Calculated properties

Compound, Symmetry, Functional, Result
Rb₃HgF₆, "P2₁/c, no. 14", r2SCAN, mean Rb Bader volume 26.6 Å^3; mean Hg Bader volume 15.9 Å^3; mean F Bader volume 17.7 Å^3
Cu2CoF6, P-1, r2SCAN+U, max. atomic-sphere spin moment m_s 2.60 μB; energy of the most stable non-altermagnetic spin configuration with respect to the most stable altermagnetic one -9.0 meV per magnetic atom